Calculated properties

According to r²SCAN, Al5 As2 P1 Se3 in Pmm2 (absolute temperature 300 K) has a median phonon MFP for thermal transport of 110 nm, a median speed of heat-carrying phonons of 2.4 km s⁻¹ and a median phonon lifetime (heat-carrying modes) of 42 ps.

At the r²SCAN level, Zn2Ti3O8 in P4332 (at 300 K) shows a median phonon MFP for thermal transport of 140 nm, a median speed of heat-carrying phonons of 3.6 km s⁻¹ and a median phonon lifetime (heat-carrying modes) of 35 ps.

At the r²SCAN+U level, Y2MnPdO6 in P21/c (at 600 K) shows a median phonon MFP for thermal transport of 13 nm, a median speed of heat-carrying phonons of 3.1 km s⁻¹ and a median phonon lifetime (heat-carrying modes) of 3.5 ps.

At the r²SCAN level, YHSe in P-6m2 (at 600 K) shows a median phonon MFP for thermal transport of 24 nm, a median speed of heat-carrying phonons of 2.7 km s⁻¹ and a median phonon lifetime (heat-carrying modes) of 8.8 ps.

At the r²SCAN level, NaScP2S6 in Fdd2 (at 300 K) shows a median phonon MFP for thermal transport of 16 nm, a median speed of heat-carrying phonons of 2.1 km s⁻¹ and a median phonon lifetime (heat-carrying modes) of 7.2 ps.

At the r²SCAN level, holmium(III) nitride in Fm-3m (absolute temperature 600 K) shows a median phonon MFP for thermal transport of 11 nm, a median speed of heat-carrying phonons of 2.9 km s⁻¹ and a median phonon lifetime (heat-carrying modes) of 4.4 ps.

According to r²SCAN, Mn1 Rh1 Se4 Ti1 in Cm (absolute temperature 600 K) has a median phonon MFP for thermal transport of 5.2 nm, a median speed of heat-carrying phonons of 2.1 km s⁻¹ and a median phonon lifetime (heat-carrying modes) of 2.2 ps.

At the r²SCAN level, matlockite-type barium chlorofluoride in P4/nmm (absolute temperature 300 K) shows a median phonon MFP for thermal transport of 14 nm, a median speed of heat-carrying phonons of 1.9 km s⁻¹ and a median phonon lifetime (heat-carrying modes) of 7.3 ps.